Calculated properties

AM05 predicts that PaAsSe (P4/nmm) (remark: doubtful) has a total spin moment of 0.02 μB per formula unit.
r2SCAN+rVV10 predicts that BaGa(BO3)F2 (P6_3/m) has a net magnetisation of 0.00 μB per formula unit.
HSEsol gives ScZr2Ir2AgSnSb2 (Imm2) a total magnetic moment of 0.00 μB/formula unit.
r²SCAN predicts that LiCa2OsO6 (P2_1/c) has a total magnetic moment of 1.0 μB/formula unit.
r²SCAN predicts that CuPt-ordered InGaP2 (R3m) has a magnetic moment per formula unit of 0.00 μB.
PBEsol gives TaVSi (P-62m) a total spin moment of 0.27 μB per formula unit.
r2SCAN+U predicts that NaAc4Co3O12 (Im-3) has a magnetic moment of 4.0 μB/formula unit.
PBEsol predicts that ReGeSb (P4/nmm) has a net magnetic moment of 0.00 μB per formula unit.
r²SCAN predicts that RhTeBr (P4_2/mmc) has a net moment of 0.00 μB/formula unit.
r2SCAN+U gives MnReF6 (R3) (remark: the magnetic order is undecided) a total spin moment of 8.0 μB/formula unit.
r²SCAN gives Pb2MgCdO6 (R3) a magnetic moment of 0.00 μB/formula unit.
r²SCAN gives Pb4Gd3BiO14 (R-3m) a total spin moment of 7.00 μB per formula unit.
r2SCANh gives Cu2Mg28GaAlO32 (Cmmm) a magnetic moment per formula unit of 0.00 μB.
PBEsol predicts that Fe6SiSn2 (P-62m) has a net moment per formula unit of 12.43 μB.
r2SCAN+rVV10 gives ScRuGe (P-62m) a total magnetic moment of 0.00 μB per formula unit.
r²SCAN predicts that In4Al2O9 (Cmcm) has a total magnetic moment per formula unit of 0.00 μB.
HSE12s predicts that BaMn2Sb2 (I4/mmm) (remark: not the ground state; doubtful: it relaxed to a cell whose proportions differ from the given one's by over 8%) has a total spin moment per formula unit of 9.92 μB.
r2SCAN+U predicts that RbFe4Pa3O12 (Amm2) has a total spin moment per formula unit of 0.00 μB.
PBE+U gives Ba2LuCr3O8 (P4/mmm) a magnetic moment of 0.00 μB per formula unit.
MS2 predicts that CuHfO3 (R-3) (remark: another spin order may be lower) has a magnetic moment of 1.0 μB/formula unit.
optB86b-vdW predicts that TlCaI3 (Cmcm) has a magnetic moment of 0.00 μB/formula unit.
r²SCAN predicts that LuPt2B (P6_222) has a magnetic moment of 0.00 μB per formula unit.
PBEsol gives BaCaRh2O8 (C2) (remark: another spin order may be lower) a total magnetic moment per formula unit of 2.00 Bohr magnetons.
r²SCAN gives Mn5Ga6 (C2/m) a total spin moment of 0.00 μB per formula unit.